Calculated properties

Mn3Fe3PtCo (space group #99), (001)-plane biaxial strain: -0.75% | PBEsol+DMFT | Sommerfeld parameter γ 80.88 mJ/(mol K²)
TlBa3US6 (space group #167) | r²SCAN+rVV10 | isochoric molar heat capacity at 50 K 110 J/(mol K) | isochoric molar heat capacity at 100 K 191 J/(mol K) | isochoric molar heat capacity at 200 K 246 J/(mol K) | isochoric molar heat capacity at 298 K 261 J/(mol K) | isochoric molar heat capacity at 600 K 271 J/(mol K) | isochoric molar heat capacity at 1000 K 273 J/(mol K)